First-principles data

The (100) surface of LaInF6 in Fm-3m (ending in F over LaInF4, from the bulk band edges) was studied in HSE06, where its surface ionization energy equals 11.90 eV.
the (11-20) rhombohedral Ba2AuN surface in R3m, rhombohedral (7.9 Å thick layer) was studied in r²SCAN, where its surface ionization energy equals 2.54 eV.